DFT results

crystal	symmetry	case	theory	remark	q_max (most positive stable charge) [e]
wurtzite GaN	P63mc	Fe on Ga's site next to interstitial F	HSE	Fe_Ga–F_i(+1) can rearrange into a lower defect; Fe_Ga–F_i can rearrange into a lower defect; shallow levels aren't counted	1
zinc-blende InP	F-43m	Se on P's site next to a vacancy of In	HSE	Se_P–v_In(+1) can rearrange into a lower defect; Se_P–v_In can rearrange into a lower defect; shallow levels aren't counted	1